Simulation summary

Q: What does HSE06 give for C17H15N3 (space group P-1)?
A: The calculated least direct gap is 2.93 eV and the calculated band gap with spin-orbit coupling is 2.88 eV.

Q: What does HSE06 give for Sn8In6S19 (space group P1)?
A: The calculated least direct gap is 1.00 eV, the calculated band gap with spin-orbit coupling is 0.95 eV and the calculated least direct gap with spin-orbit coupling is 1.00 eV.

Q: What does HSE06 give for Ag6Si2O7 (space group P2/c)?
A: The calculated least direct gap is 1.76 eV.

Q: What does HSE06 give for WGd2O6 (space group P2_12_12_1)?
A: The calculated least direct gap is 4.95 eV.